DFT results

half-Heusler MgPtSb by r2SCAN meta-GGA → magnetic moment per atom 0.00 μB/atom